Calculated properties

| formula | space group | system | method | remark | surface ionization energy [eV] |
|---|---|---|---|---|---|
| As2CaFeO10Zn (010) | #2 | terminated by Ca (out of CaFe), with O beneath, from the bulk band edges | r2SCAN+U | - | 5.78 |
| BaY2CuO5 | Pnma | (001) surface, ending in Cu over 2 O, from the bulk band edges | r²SCAN | - | 4.33 |
| MgHg3Te4 | Pmn21 | (100) surface, ending in Hg2Te2 over MgHgTe2, from the bulk band edges | r2SCAN+rVV10 | - | 5.24 |
| B2Ba2CuO6 (100) | #12 | Ba-terminated, with O beneath, from the bulk band edges | HSE | - | 4.49 |
| HoK2O8P2Rb (0001) | #164 | - | r²SCAN | 4f levels left out | 5.63 |
| chalcopyrite BeN2Si (102) | #122 | BeN2Si-terminated, with BeN2Si beneath, from the bulk band edges | HSE | - | 7.69 |
| spinel Fe2MnO4 (100) | - | terminated by half a layer of Mn, with 2 O beneath, from the bulk band edges | HSE | - | 5.41 |
| Al2S4Zn (010) | #36 | - | r²SCAN | - | 5.30 |
| Cu6S8SnW (110) | #216 | terminated by half a layer of Cu4S4, with Cu2SnWS4 beneath, from the bulk band edges | HSE | - | 5.65 |
| tetragonal perovskite O3SnTi (100) | - | TiO2-terminated, with SnO beneath, from the bulk band edges | r²SCAN | - | 4.19 |
| BaBi2F8 (100) | #12 | terminated by 2 F, with F beneath, from the bulk band edges | HSE | - | 8.14 |
| Al2BaTe4 (100) | #125 | t_film = 16.9 Å | r2SCAN+D3(BJ) | - | 5.76 |
| Co2Sn3Te3 (11-20) | #148 | terminated by 2 Sn, with 2 Te beneath, from the bulk band edges | r²SCAN | - | 4.82 |
| NiO11P4 (010) | #14 | O-terminated, with O and O beneath, from the bulk band edges | r2SCAN+U | - | 9.00 |
| MgGa2GeN4 | I-42m | (001) surface, ending in half a plane of Ga over 2 N, from the bulk band edges | HSE | - | 5.35 |
| As4BeGe2Zn (110) | #82 | BeGeAs2-terminated, with As beneath, from the bulk band edges | HSE | - | 5.36 |
| Ag2GeMgS4 (010) | #7 | - | r²SCAN | - | 6.02 |
| O8ScSe2V (010) | #14 | O-terminated, with Sc beneath, from the bulk band edges | r²SCAN | - | 6.97 |
| LaMo2SbO9 | C2/c | (010) surface, ending in 2 Sb over 2 O, 2 O and 6 O, from the bulk band edges | r²SCAN | - | 6.51 |
| Ge7Si25 (001) | #1 | Ge3Si-terminated, with GeSi3 beneath, from the bulk band edges | r²SCAN | - | 4.88 |
| MgO4Se (100) | #82 | t_film = 8.1 Å | DFT-LDA | - | 9.00 |
| AgGaO2 | Pna21 | (110) surface, ending in O over Ga and O, from the bulk band edges | HSE | - | 7.67 |
| Al4BaO12Sb2 (100) | #87 | terminated by half a layer of Ba, with 2 O beneath, from the bulk band edges | r²SCAN | - | 6.54 |
| PuCl3 | P63/m | (10-10) surface, ending in Cl over Cl and Pu, from the bulk band edges | HSE | - | 7.65 |